Task: estimate the MS2 result for AlGaInAsSb₂ (Cm, No. 8).
Answer: unit-cell volume 684.9 Å³, number of atoms in the cell 24 and volume per atom 28.54 Å³

Q: What does r²SCAN give for In₃Ti₅ (P4/mmm, No. 123)?
A: The unit-cell volume (Z = 1) is 150.1 Å³.

Task: estimate the r2SCAN+SOC result for BeCu₂SiS₃Se (Cm, No. 8).
Answer: unit-cell volume 277.0 Å³ and number of formula units Z 2

Task: estimate the r2SCAN+rVV10 result for CsLu7Se11 (Cmce).
Answer: unit-cell volume (152 atoms) 4245 Å³

Task: estimate the PET-OMat-S (machine-learned potential) result for Sn₃GeSi₈ (P1, No. 1).
Answer: unit-cell volume (Z = 1) 287.7 Å³

Q: What does r²SCAN give for Ti₂CSn MAX phase?
A: The unit-cell volume (8 atoms) is 119.3 Å³.

Q: What does r²SCAN give for Sm3Lu3MoTe2 (Pnma)?
A: The unit-cell volume (Z = 4) is 993.6 Å³.

Task: estimate the r²SCAN result for V₇Te (F4₁32, No. 210).
Answer: unit-cell volume 903.0 Å³ and number of atoms in the cell 64

Task: estimate the PET-OMat-S (machine-learned potential) result for Al₂CuIr₂MnZr₂ (Fmm2, No. 42).
Answer: unit-cell volume 983.1 Å³ and number of atoms in the cell 64

Task: estimate the HSE06 result for Pt3Au2 (R-3m).
Answer: unit-cell volume (hexagonal axes, Z = 3) 240.3 Å³

Task: estimate the LDA result for SiSn (Pm3̄m, No. 221).
Answer: unit-cell volume 40.62 Å³ and number of formula units Z 1

Task: estimate the r²SCAN result for SnHf₂N MAX phase.
Answer: unit-cell volume 132.8 Å³ and number of formula units Z 2